DFT results

[DFT-r2SCAN] Ca2HfSe4 in I4/mmm: cell volume V = 391.4 Å³, number of atoms in the cell = 14
[r2SCAN+rVV10] Mo7Sb8S14 in P3: volume of the conventional unit cell = 706.7 Å³, number of atoms in the cell = 29
[DFT-r2SCAN] CoSn2Ge in Cmce: volume of the conventional unit cell (32 atoms) = 607.4 Å³
[DFT-PBEsol] MgZnPb6S6Se2 in Imm2: unit-cell volume = 775.9 Å³, number of formula units Z = 2
[DFT-HSE06] PbGa8Ti7O28 in P1: volume of the unit cell (44 atoms) = 569.8 Å³
[DFT-PBE] MnFe2Ni in P3m1 (remark: doubtful): cell volume V = 42.85 Å³, number of formula units Z = 1
[DFT-PBEsol] Mg3RuAu2 in P4/mmm: cell volume V = 97.84 Å³, number of formula units Z = 1
[DFT-r2SCAN] Sc2NF3 in R-3m: unit cell volume (hexagonal axes) = 206.1 Å³, number of formula units Z = 3
[DFT-r2SCAN] Cs2AlH2(BH4) in Cmcm: volume of the conventional unit cell = 791.2 Å³, number of formula units Z = 4
[DFT-r2SCAN] Cu2NbO3 in Pca21: unit cell volume = 831.6 Å³, number of atoms in the cell = 72
[DFT-r2SCAN] Y2Co12B7 in P-6: unit cell volume (Z = 1) = 206.4 Å³
[DFT-PBEsol] MgHg4SSe4 in Imm2: unit-cell volume = 552.7 Å³, number of atoms in the cell = 20, volume per atom = 27.63 Å³
[r2SCAN+rVV10] Co2Mn2O5(OH)3 in P1: unit cell volume (Z = 1) = 115.4 Å³
[DFT-r2SCAN] KLiSO4 in P63: volume of the unit cell = 197.0 Å³, number of atoms in the cell = 14
[DFT-PBEsol] Al5P2As2N in R3m: volume of the unit cell (hexagonal axes, 30 atoms) = 576.3 Å³
[DFT-PBEsol] α-Sn: unit cell volume (8 atoms) = 279.3 Å³
[DFT-r2SCAN] monoclinic Cu2GeS3 in Cc: volume of the unit cell (24 atoms) = 438.7 Å³, volume per atom = 18.28 Å³
[mBEEF] β-BeO: unit-cell volume (Z = 4) = 56.99 Å³
[DFT-r2SCAN] PbHf(BO3)2 in R-3: cell volume (hexagonal axes, Z = 3) = 369.0 Å³
[PET-OMat-S (machine-learned potential)] Na2VO3 in Cmc21: volume of the conventional unit cell (Z = 4) = 348.1 Å³, volume per atom = 14.50 Å³
[DFT-r2SCAN] GaAl3SbAs3 in Pm: unit cell volume = 195.2 Å³, number of formula units Z = 1
[MACE-MPA-0 (machine-learned potential)] Cs3RbTlBr5 in P1: conventional cell volume = 464.5 Å³, number of formula units Z = 1, volume per atom = 46.45 Å³
[DFT-PBEsol] Au4Ga7Al in Amm2: cell volume V = 451.0 Å³, number of atoms in the cell = 24
[DFT-r2SCAN] InB3Sb4 in Cm: volume of the unit cell (16 atoms) = 349.3 Å³, volume per atom = 21.83 Å³
[DFT-PBE] CoNiSi4 in P4/mmm: unit cell volume (6 atoms) = 77.95 Å³, volume per atom = 12.99 Å³
[OFR2] LuInB2O6 in R-3: unit cell volume (hexagonal axes) = 326.3 Å³, number of formula units Z = 3, volume per atom = 10.88 Å³
[PET-OMAD-S+D3(BJ) (machine-learned potential)] NaInTe2 in I4/mcm: unit cell volume = 441.9 Å³, number of formula units Z = 4
[DFT-r2SCAN] Y3AuAl3Ge2 in P-62m: volume of the conventional unit cell = 182.4 Å³, number of atoms in the cell = 9
[r2SCAN+rVV10] Cs3In2BiAs2 in Cmce: unit cell volume = 2461 Å³, number of atoms in the cell = 64
[HSE12s] Ti2ZnAl2Ga in P2/m: cell volume = 92.92 Å³, number of atoms in the cell = 6, volume per atom = 15.49 Å³
[r2SCAN+U] Sr2MnTiO6 in Fm-3m: volume of the unit cell (Z = 4) = 456.4 Å³
[DFT-PBEsol] SrZnPF in P4/nmm: cell volume V (Z = 2) = 141.7 Å³